First-principles data

| formula | space group | theory | largest magnetic moment from the spin density integrated over an atomic sphere [μ_B] |
|---|---|---|---|
| Mn(NH3)2I2 | C2/m | r2SCAN+U+rVV10 | 4.20 |